Simulation summary

Ti3Rh6Al (P2_1/m) | r2SCAN | Ti 3d PDOS at EF (states/eV/Ti atom) 0.43 | Rh 4d PDOS at EF (states/eV/Rh atom) 0.57 | Al 3p PDOS at EF (states/eV/Al atom) 0.16
vanadium monoboride (Pnma) | r2SCAN | V 3d PDOS at EF (states/eV/V atom) 0.43 | B 2p PDOS at EF (states/eV/B atom) 0.035
HfZr2Zn2 (P4/mbm) | r2SCAN | Hf 5d PDOS at EF (states/eV/Hf atom) 1.77 | Zr 4d PDOS at EF (states/eV/Zr atom) 1.54 | Zn 3d PDOS at EF (states/eV/Zn atom) 0.038
Ti3Pd4Zn2 (C2/m) | r2SCAN | Ti 3d PDOS at EF (states/eV/Ti atom) 1.02 | Pd 4d PDOS at EF (states/eV/Pd atom) 0.19 | Zn 3d PDOS at EF (states/eV/Zn atom) 0.011
Ti4GaSnC2 (P-6m2) | r2SCAN | Ti 3d PDOS at EF (states/eV/Ti atom) 0.52 | Ga 4s PDOS at EF (states/eV/Ga atom) 0.017 | Ga 4p PDOS at EF (states/eV/Ga atom) 0.15 | Sn 5s PDOS at EF (states/eV/Sn atom) 0.015 | Sn 5p PDOS at EF (states/eV/Sn atom) 0.13 | C 2p PDOS at EF (states/eV/C atom) 0.025
Ca2AuGa (P21/m) | r2SCAN | Ca 3d PDOS at EF (states/eV/Ca atom) 0.48 | Au 5d PDOS at EF (states/eV/Au atom) 0.094 | Ga 4s PDOS at EF (states/eV/Ga atom) 0.030 | Ga 4p PDOS at EF (states/eV/Ga atom) 1.22
TlMnTiS3 (Cmcm) | r2SCAN | Tl 6s PDOS at EF (states/eV/Tl atom) 0.014 | Tl 6p PDOS at EF (states/eV/Tl atom) 0.070 | Mn 3d PDOS at EF (states/eV/Mn atom) 0.19 | Ti 3d PDOS at EF (states/eV/Ti atom) 1.19 | S 3p PDOS at EF (states/eV/S atom) 0.053
ScZr2NiAg2Al3 (Amm2) | r2SCAN | Sc 3d PDOS at EF (states/eV/Sc atom) 1.08 | Zr 4d PDOS at EF (states/eV/Zr atom) 1.53 | Ni 3d PDOS at EF (states/eV/Ni atom) 0.33 | Ag 4d PDOS at EF (states/eV/Ag atom) 0.11 | Al 3p PDOS at EF (states/eV/Al atom) 0.34